Formula, Symmetry, Functional, Unit-cell volume [Å³], Number of atoms in the cell
CS2, P42/mnm, rVV10, 154.7, 6